First-principles data

DFT (r2SCAN) run on Sr₂AuN (R3̄m) (remark: without LO-TO splitting) finished: top zone-centre optical mode = 365 cm^-1
DFT-PBEsol run on GaPO₄ (I4̄), ε = +1.5% along [110], all other strain components zero finished: E(ε) − E(0) = 0.278 meV/atom, uniaxial stress (+ tensile, − compressive) = 0.632 GPa
r2SCAN+rVV10 run on Pm-3m YbHg(100) on Pca21 ZrO2(100) finished: minimum interfacial distance = 2.25 Å, interfacial dipole = -0.70 eV
DFT (r2SCAN) run on Y₂CuO₄ (Cmce) finished: average volume per atom = 12.5 Å³ per atom
r2SCAN+U run on Al₄VO₇ (Cmcm) finished: average on-site IFC (Al) = 456 N/m, average on-site IFC (V) = 182 N/m, average on-site IFC (O) = 298 N/m
r2SCAN+rVV10 run on CoPt (001) [P4/mmm] grown on MgO (100) [Fm3̄m] (remark: this method failed a lab check: work of separation) finished: W_sep = 0.978 J m-2
DFT (r2SCAN) run on CuInGa (Pmmm) finished: shortest Cu–Cu distance = 2.53 Å, shortest Ga–Ga distance = 2.54 Å, closest Cu–In contact distance = 2.80 Å
r2SCAN+U+rVV10 run on Cs₂AgFeCl₆ double perovskite finished: conduction-band density-of-states effective mass = 2.0 m_0, 300 K effective density of conduction-band states N_C = 6.9e+19 cm^-3, energy distance to the next-lowest conduction band with the same spin orientation = 0.19 eV, effective mass of a hole (m*_h) = 0.71 m_0, hole DOS effective mass = 1.6 m_0, N_v at 300 K = 4.9e+19 cm^-3